Simulation summary

Compound  Space group  Case  experiment  Theory  Remark  Result
Ba2Cu3O5  Cmmm, no. 65  -  -  DFT (r2SCAN)  -  formation enthalpy -1.62 eV/atom
TaSe2H  R3m  -  -  PET-OMAD-S+D3(BJ) (machine-learned potential)  -  wavenumber of the lowest-lying optical phonon at the Brillouin zone centre (negative if imaginary) 157.1 cm⁻¹
NpPd2Ge2  I4/mmm, no. 139  237Np Mössbauer parameters  -  DFT (r2SCAN)  -  Np isomer shift relative to NpAl2 22 mm/s
URhAl  P-62m, no. 189  uniaxially strained by +2.25% along [0001]  unstrained URhAl (ZrNiAl type, P-62m): ordered moment = 0.94 μB (for U, polarized neutron diffraction)  HISS  -  mean density of states in a window of roughly ±0.2 eV centred on EF 0.435 states/eV per atom; near-EF spin polarization 5.35 %; highest spin moment of any atom 1.975 μB
YZr2Pt9  P4/mmm, no. 123  -  -  DFT (r2SCAN)  -  average volume of yttrium atoms by Bader partitioning 12.2 Å3; average volume of zirconium atoms by Bader partitioning 11.4 Å3; average volume of platinum atoms by Bader partitioning 18.2 Å3
hexagonal La2O3  P-3m1  N on O's site next to Si on La's site  -  PBE0  N_O–Si_La(+5) may not be converged; N_O(+4) may not be converged  complex binding energy for N_O[4+] + Si_La[+] -> (N_O-Si_La)[5+] (> 0 is attractive) 0.73 eV
CuNiSeS  R3m, no. 160  -  -  DFT (r2SCAN)  -  net spin moment 0.00 Bohr magnetons per atom
Ba7Al4Ge9  Fmm2  -  -  DFT (r2SCAN)  -  formation enthalpy -0.62 eV/atom
LiHfPdIn  F-43m, no. 216  -  -  r2SCAN+SOC  -  spin splitting ΔEVB 92 meV; spin splitting of the conduction band 0.00 meV
Sr2MnPt2  Immm  -  -  DFT (r2SCAN)  -  modulus of rigidity 32.2 GPa; Young's modulus 83.6 GPa; Poisson's ratio 0.30; ρ 8.59 g cm⁻³; bulk modulus B 67.5 GPa; A^U 0.20
PtGeAs  Pbca, no. 61  -  -  r2SCAN shifted to the HSE06 gap  -  refractive index for 589 nm light polarised parallel to the a-axis 4.50; nb(589 nm) 4.34; refractive index for 589 nm light polarised parallel to the c-axis 4.45
SrAg6Sn2  P4/mmm  (103) surface  -  DFT (r2SCAN)  -  work function 4.07 eV
orthorhombic lanthanum dititanate  Cmc2_1, no. 36  conduction electrons  -  r2SCAN+SOC  -  peak relaxation-time-normalized power factor at room temperature with S at least 100 μV K⁻¹ in absolute value 7.1 ×10¹⁰ W/(m K² s)
Ir3Sb/SiO2 stack  -  -  -  r2SCAN with HSE06 band edges  a learned potential made the glass; doubtful  φBp 4.545 eV
Mo3CuAl4  P4/mmm, no. 123  -  -  DFT (r2SCAN)  -  mean density of states in a window of roughly ±0.2 eV centred on EF 0.542 states/eV per atom
NaBeAs  P4/nmm, no. 129  -  -  SCAN  -  hole conductivity effective mass (directional harmonic mean) 0.302 m_e; total energy with respect to the P63/mmc structure 25.28 meV per atom
MnFeZn2  I4/mmm, no. 139  -  -  DFT (r2SCAN)  -  average volume of manganese atoms by Bader partitioning 12.2 Å3; average volume of iron atoms by Bader partitioning 13.1 Å3; average volume of zinc atoms by Bader partitioning 13.5 Å3
BaCa2Te3  P-3m1, no. 164  -  -  r2SCAN+rVV10  -  mean on-site interatomic force constant (IFC) for Ba 69 N/m; mean on-site interatomic force constant (IFC) for Ca 58 N/m; mean on-site interatomic force constant (IFC) for Te 67 N/m
Fe3GaAs  P-6m2, no. 187  -  -  r2SCAN+SOC  -  orbital moment of As for a-axis magnetisation 0.002 μB
ZrTiBi  I4/mmm  -  -  DFT (r2SCAN)  -  formation enthalpy -0.36 eV/atom
K6MnTe4  P63mc  at 300 K  -  r2SCAN+rVV10  -  cubic force at classical thermal amplitudes (% of harmonic) 27; four-phonon share of heat-carrying phonon scattering in per cent 10; coherences' conductivity κC as a percentage of total lattice thermal conductivity 17
Tb3MnB7  Cmcm, no. 63  -  -  DFT (r2SCAN)  -  Vzz at the Mn nucleus 5.22 ×10²¹ V/m²; asymmetry parameter of the electric field gradient at Mn 0.08; magnitude of the Mn quadrupole coupling constant 41.7 MHz; maximum manganese nuclear quadrupole resonance (NQR) frequency 12.5 MHz
Ti2NbAl3  Cmmm, no. 65  -  -  DFT (r2SCAN)  -  intensity reflection coefficient at 450 nm 50 %; intensity reflection coefficient at 550 nm 50 %; intensity reflection coefficient at 633 nm 51 %; intensity reflection coefficient at 650 nm 51 %
orthorhombic bismuth(III) selenide  Pnma, no. 62  -  Bi2Se3 (tetradymite, R-3m): band gap = 0.27 eV (298 K)  PBE0-1/3  -  computed Eg 2.63 eV